Task: estimate the rVV10 result for a 2D sheet of Bi2 S4 Sb4 Te5 in No. 8 (2 layers thick).
Answer: hole mass (harmonic mean over directions) 0.384 m_e

Q: What does r²SCAN give for Ga1 La1 Sc1 Zn1 in No. 216?
A: The interband ε2 (3 eV) is 17 and the interband ε2 (5 eV) is 4.5.

Task: estimate the HSE result for Ir1 Mg1 Ti1 Zn1 in No. 216.
Answer: density of states within about 0.4 eV of the Fermi level 0.530 states/eV per atom

Task: estimate the r²SCAN result for Y2CBi in R-3m.
Answer: interband ε2 (3 eV) 7.1 and interband ε2 (5 eV) 8.2

Q: What does PET-OMAD-S (machine-learned potential) give for Nb2Mo2C3 in R3m (4 + 4 superlattice)?
A: The shear modulus (Hill average) is 105.2 GPa, the Young's modulus (Hill average) is 277.1 GPa, the Poisson's ratio (Hill average) is 0.317, the longitudinal speed of sound in a polycrystal is 6.837 km/s, the transverse speed of sound in a polycrystal is 3.537 km/s and the elastic Debye temperature is 519.6 K.

Task: estimate the r2SCAN+U result for Co2OF3 in Imma.
Answer: mean electron effective mass 6.60 electron masses

Task: estimate the r2SCAN+rVV10 shifted to the HSE06 gap result for As1 Fr1 Pb1 in No. 160.
Answer: calculated onset above band gap 0.18 eV, onset of direct absorption at 10 per μm 1.59 eV, direct absorption at 589 nm 20 per μm and efficiency of an ideal solar cell 0.5 μm thick by direct absorption 22.2 %

Task: estimate the PET-MAD-S 1.6 (machine-learned potential) result for F6 K1 Ta1 in No. 166.
Answer: formation energy -3.47 eV per atom

Task: estimate the r²SCAN result for As4 Hf2 Ni3 Pd1 Ti1 in No. 6.
Answer: electrons per atom (filled shells, Hf 5d) 3.1, band centre from the Fermi level (filled shells, Hf 5d) -3.28 eV, electrons per atom (filled shells, Ti 3d) 3.0, band centre from the Fermi level (filled shells, Ti 3d) -2.36 eV, electrons per atom (filled shells, Ni 3d) 8.9 and band centre from the Fermi level (filled shells, Ni 3d) -2.25 eV

Q: What does r2SCAN+rVV10 give for Au2 Sc1 Ti1 in No. 123?
A: The net magnetic moment is 0.37 μB per atom.

Task: estimate the PET-MAD-S 1.6 (machine-learned potential) result for MgSc3Ag2 in P4/mmm (on the lattice of MgSc3Pd2).
Answer: lowest optical phonon at the zone centre (negative if imaginary) 80.94 cm⁻¹

Q: What does HSE give for Au1 H2 Li1 in No. 166 (ε_[11-20] = -2%, uniaxial)?
A: The lattice constant c is 14.39 Å, the density is 7.991 g/cm³, the mean distance to the nearest neighbour is 1.733 Å, the shortest distance from H to its first shell of neighbours is 1.647 Å, the longest distance from H to its first shell of neighbours is 1.647 Å and the mean transverse strain is 0.455 %.

Task: estimate the r2SCAN+U+rVV10 result for Br6 Li2 Mn1 Na1 in No. 1.
Answer: energy above hull 64 meV/atom and density 3.83 g/cm³

Q: What does r²SCAN give for Sc5Pd6Ag in Immm?
A: The states at the Fermi level is 0.61 per eV per atom.

Q: What does TM give for CsCl-type VRu (+3% (110) biaxial strain, out-of-plane dimension fixed)?
A: The density of states within about 0.2 eV of the Fermi level is 1.804 states/eV per atom, the mean Fermi velocity is 2.694 10⁵ m/s, the energy relative to the unstrained cell is 43.75 meV/atom and the mean in-plane stress, positive in tension is 15.39 GPa.

Task: estimate the r2SCAN+rVV10 shifted to the HSE06 gap result for RbBBr4 in Cmcm.
Answer: onset of direct absorption at 1 per μm 6.15 eV, calculated onset above band gap 0.21 eV, onset of direct absorption at 10 per μm 6.60 eV, direct absorption at 589 nm 0.00 per μm and efficiency of an ideal solar cell 0.5 μm thick by direct absorption 0.0 %

Q: What does r2SCAN+rVV10 give for Br2 Cd1 Cl2 Fr2 in No. 139?
A: The energy above hull is 0.0 meV/atom, the density is 5.20 g/cm³ and the formation energy with spin-orbit coupling is -1.806 eV/atom.

Task: estimate the r2SCAN + spin-orbit coupling result for electron carriers in ordered Mg0.5Hg0.5Te in No. 122.
Answer: highest power factor over relaxation time (with a coefficient of at least 100 microvolt per K, 600 K) 3.6 ×10¹⁰ W/(m K² s) and highest power factor over relaxation time (with a coefficient of at least 100 microvolt per K, 900 K) 7.0 ×10¹⁰ W/(m K² s)

Q: What does PBE0 give for a N atom occupying an O lattice site complexed with a Ta atom occupying a Sn lattice site in rutile SnO2 in No. 136 (remark: N_O–Ta_Sn(+6) may not be converged; the host may rearrange around N_O–Ta_Sn(+6); N_O(+5) can rearrange into a lower defect; N_O(+5) may not be converged; the host may rearrange around N_O(+5))?
A: The binding energy (positive if they attract) (N_O(+5) + Ta_Sn(+1) → N_O–Ta_Sn(+6)) is -0.51 eV.

Task: estimate the GGA-PBEsol result for Cd5 Cu1 in No. 123.
Answer: volume 19.1 Å³ per atom

Task: estimate the r2SCAN+rVV10 result for amorphous 61.1SnO2·24.3Al2O3·14.6In2O3 (remark: a learned potential made the glass).
Answer: mean Born charge (Al) 2.89 e, mean Born charge (In) 3.28 e, mean Born charge (O) -2.01 e and mean Born charge (Sn) 3.97 e

Task: estimate the r²SCAN result for Ce1 H8 Pu2 in No. 71.
Answer: states at the Fermi level 0.26 per eV per atom

Task: estimate the strained cells' stresses (r2SCAN+rVV10) result for Al4 Ge1 Sb2 Te1 in No. 121.
Answer: longitudinal modulus, as AMSET was given it 100 GPa

Q: What does GGA-PBEsol give for Sc2VPO8 in P2/c (2 + 2 superlattice)?
A: The mean electron effective mass is 2.06 electron masses.

Q: What does HSE06, with r2SCAN's spin-orbit correction give for Hg1 Se3 Zn2 in No. 44?
A: The calculated band gap in the photodiode is 1.27 eV.

Task: estimate the r²SCAN result for Bi2 La1 Rh2 in No. 129.
Answer: states at Fermi level with spin-orbit coupling 0.61 per eV per atom

Task: estimate the r2SCAN+rVV10 result for Ca4As2O(101) (I4/mmm) deposited on Mg3Sb2(10-11) (P-3m1).
Answer: work of separation 1.50 J/m², shortest distance across 2.06 Å and interface dipole -1.77 eV

Q: What does r²SCAN give for Bi2 Pd3 Sr1 in No. 12?
A: The interband ε2 (0.5 eV) is 51, the interband ε2 (0.75 eV) is 35, the interband ε2 (1 eV) is 23, the interband ε2 (1.25 eV) is 25, the interband ε2 (1.5 eV) is 18 and the interband ε2 (2 eV) is 13.

Task: estimate the MACE-MPA-0 (machine-learned potential) result for Au2 Mg1 Si2 Ti1 in No. 187.
Answer: shear modulus (Hill average) 41.78 GPa, Young's modulus (Hill average) 110.0 GPa, elastic constant C11 179.6 GPa, elastic constant C12 89.18 GPa, elastic constant C13 74.27 GPa and elastic constant C33 106.3 GPa

Task: estimate the r2SCAN+rVV10 result for SrSn3S4 in Pm.
Answer: elastic constant (C44) 39.6 GPa, elastic constant (C55) 16.5 GPa, elastic constant (C66) 29.6 GPa, elastic constant (C15) -11.2 GPa, elastic constant (C25) 8.0 GPa and elastic constant (C35) 4.5 GPa

Q: What does HSE give for CaRuPb2O6 in R3 (R3 order with 43% unlike pairs) (remark: doubtful: it includes the strain energy of another functional's geometry)?
A: The energy relative to the R-3 order with 57% unlike pairs is 15.26 meV/atom.

Q: What does r²SCAN give for Ti2FeB2 in Cmmm?
A: The nearest neighbours (B–B) is 1.78 Å, the nearest neighbours (Fe–B) is 2.26 Å and the nearest neighbours (Ti–B) is 2.33 Å.